First-principles data

NaVO2F2 (P21)
functional: r²SCAN shifted to the HSE06 gap
static index of refraction (electronic only): 1.85
electronic dielectric constant: 3.42
refractive index at 589 nm: 1.91
long-wavelength birefringence: 0.359
birefringence at a wavelength of 589 nm: 0.427
Abbe coefficient: 19

Cr1 O9 V3 (C2/c)
functional: r²SCAN+U
elastic stiffness constant C11: 72.5 GPa
elastic stiffness constant C12: 33.9 GPa
elastic stiffness constant C13: 15.0 GPa
elastic stiffness constant C22: 102 GPa
elastic stiffness constant C23: 34.6 GPa
elastic stiffness constant C33: 72.3 GPa

As1 Nd1 O1 Zn1 (P4/nmm), conduction electrons
functional: r²SCAN with spin–orbit coupling
maximum S²σ/τ at 300 K: 7.5 ×10¹⁰ W/(m K² s)
maximum S²σ/τ at 600 K: 30 ×10¹⁰ W/(m K² s)
maximum S²σ/τ at 900 K: 63 ×10¹⁰ W/(m K² s)

amorphous Al70Zr24Si6 oxide
functional: r²SCAN+rVV10
remark: a learned potential made the glass
electronic dielectric constant: 3.29
static dielectric constant κ: 11.6

interface between copper(001) and Hf-terminated orthorhombic perovskite-type strontium hafnate (101)
functional: r²SCAN+rVV10 with HSE06 band edges
Schottky barrier Φ_n: 2.45 eV

η-TiNi3 (P63/mmc)
functional: r²SCAN with spin–orbit coupling
remark: The undoped crystal's own electrons and holes change the coefficient by 10 μV/K or more up to 10²¹ per cm³ at 300 K, up to 10²¹ at 600 K and up to 10²¹ at 900 K, and the second set's often at heavier doping and lower temperature too. Those values, of which some even have their sign reversed, hang on the overlap, and on giving electrons and holes the same relaxation time
a-axis Seebeck coefficient α_a (undoped, T = 300 K): 9 uV/K
a-axis Seebeck coefficient α_a (undoped, T = 600 K): 21 uV/K
a-axis Seebeck coefficient α_a (undoped, T = 900 K): 29 uV/K
intrinsic S_cc(300 K): -18 uV/K
intrinsic S_cc(600 K): -26 uV/K
intrinsic S_cc(900 K): -26 uV/K

B2 Co1 Hf2 (P4/mbm)
functional: r2SCAN
Bader partial charge averaged over Hf sites: 1.65 e
Bader partial charge averaged over Co sites: -0.52 e
Bader partial charge averaged over B sites: -1.39 e

Sr2MnGe2O7 (P-421m), (110) surface, ending in half a plane of Mn over 2 O, from the bulk band edges
functional: HSE06
conduction band minimum below the vacuum level: 1.95 eV

Ca2MgIr3Si4 (P-4m2)
functional: r2SCAN
density of states at the Fermi energy: 0.51 per eV per atom

rhombohedral antimony telluride, antimony-on-tellurium antisite, site 6c at 0 0 0.21, in the growth that favours it most
functional: r²SCAN+rVV10 with HSE06 band edges
formation energy at the VBM for charge state 0: 0.22 eV
formation energy at the VBM for charge state -1: 0.22 eV

Ag4 Ga1 Zn7 (P-3m1)
functional: r2SCAN
nearest-neighbour spacing d(Zn–Zn): 2.67 angstrom
closest Ag–Zn contact distance: 2.76 angstrom
closest Zn–Ga contact distance: 2.76 angstrom

Al1 Te2 Ti5 (I4/mcm)
functional: r2SCAN
remark: metallic, and in good metals electrons carry most of the heat
ratio of bulk to shear moduli (K/G): 2.01
longitudinal sound velocity v_L: 5.78 km/s
transverse elastic wave velocity v_t: 3.16 km/s
mean sound velocity v_m: 3.52 km/s
Θ_D: 403 K
lower limit of lattice thermal conductivity: 0.99 W/(m K)

Bi1 O2 Zr2 (I4/mmm)
functional: r2SCAN
computed band-gap energy: 0.00 eV

LiCrGeTe3 (P21/m)
functional: r²SCAN+rVV10
electron mass parallel to the b-axis: 0.54 m_0
conduction-band effective mass at 20° from the c axis: 0.90 m_0
CB effective mass m_e* at 20° from the a* direction: 5.3 m_0

Al1 B2 Bi1 O6 (R-3), (10-17) facet
functional: r2SCAN
E_surf: 0.75 J/m^2

Al6 Ba1 Pt1 (P4/mmm)
functional: SOGGA
enthalpy of formation: -0.44 eV/atom

Y2Ir4AlGe3 (P-4m2)
functional: r2SCAN
density of states at the Fermi energy: 0.60 per eV per atom

HfSe2Cl12 (Fdd2)
functional: r²SCAN+rVV10 shifted to the HSE06 gap
refractive index along the a axis at 589 nm: 2.16
refractive index at 589 nm for light polarized along b: 2.16
refractive index n_c at 589 nm: 2.20

Sc3In (Pmmn)
functional: r2SCAN
average Bader volume per Sc atom: 17.8 Å3
average Bader volume per In atom: 39.5 Å3

C10H8Br4CdN2 (P21/c), (11-2) facet, HBr (out of HBr2) termination above N, from the bulk band edges
functional: HSE06
conduction band minimum below the vacuum level: 2.71 eV

Cd1 Mg1 S1 Se1 (Pmm2)
functional: PET-OMAD-S (machine-learned potential)
remark: without LO-TO splitting
ω_max(Γ): 331 cm⁻¹

Al3 Ge2 Pt1 Sc3 (P-62m)
functional: r2SCAN
plasma frequency ω_p: 3.1 eV
rms Fermi velocity: 0.37 ×10⁶ m/s
Fermi-level density of states g(E_F) summed over spin: 0.47 per eV per atom
EPC constant λ: 0.61
transport electron-phonon coupling constant: 0.57
phonon energy ħω where cumulative λ_tr(ω) reaches λ_tr/2: 22 meV

LiFeSiO4 (Pc)
functional: r²SCAN+U
elastic stiffness constant C11: 104 GPa
elastic stiffness constant C12: 26.1 GPa
elastic stiffness constant C13: 35.4 GPa
elastic stiffness constant C22: 86.2 GPa
elastic stiffness constant C23: 45.0 GPa
elastic stiffness constant C33: 226 GPa

Ag1 In3 Sr4 (P4/mmm)
functional: r2SCAN
enthalpy of formation: -0.46 eV/atom

ScPdZn2 (Fm-3m)
functional: r2SCAN
plasma frequency: 5.34 eV
√⟨v_F²⟩: 6.71 ×10⁵ m/s
product of electrical resistivity ρ and carrier mean free path λ: 11.8 ×10⁻¹⁶ Ω m²

P63/mmc MoS2(0001) on P63mc InN(11-20)
functional: r²SCAN+rVV10 with HSE06 band edges
VBM of MoS2 relative to InN: -0.0377 eV
CBM of MoS2 relative to InN: 0.724 eV

Pb1 S3 Sn1 (P4/mbm)
functional: LC-ωPBE
computed smallest valence-to-conduction band gap at the same k-point: 5.313 eV
experiment: Pb1 S3 Sn1 (orthorhombic, Pnma): band gap 1.05 eV

Al1 Ca12 Cu6 (Im-3)
functional: r2SCAN
Bader partial charge averaged over Ca sites: 1.19 e
Bader partial charge averaged over Cu sites: -1.71 e
Bader partial charge averaged over Al sites: -3.05 e

Al7 Ca3 Ga4 (C2/m)
functional: r2SCAN
average Bader volume per Ca atom: 13.9 Å3
average Bader volume per Ga atom: 29.4 Å3
average Bader volume per Al atom: 16.2 Å3

As2 Ni4 Y1 (P42/mnm), isolated Zr impurity
functional: r2SCAN
remark: it replaces Y
enthalpy of solution at saturation: 0.31 eV
solute relaxation volume: -5.1 Å³ per solute atom

Al2 Pd3 Y3 (P63/mcm)
functional: r2SCAN
plasma frequency: 3.19 eV
√⟨v_F²⟩: 3.62 ×10⁵ m/s
product of electrical resistivity ρ and carrier mean free path λ: 19.9 ×10⁻¹⁶ Ω m²
lowest plasma frequency ω_p: 2.44 eV
maximum plasma frequency: 4.31 eV
best-axis ρλ: 12.1 ×10⁻¹⁶ Ω m²

Ba3 S8 V2 (R-3m)
functional: DD-r²SCANH with spin-orbit coupling
computed band-gap energy: 2.43 eV